Simulation summary

## BaInH5 [Pna21]
HSE results
mean atomic volume: 14.3 Å³ per atom

## PtAu3 intermetallic [#47]
HSE results
mean atomic volume: 16.9 Å³ per atom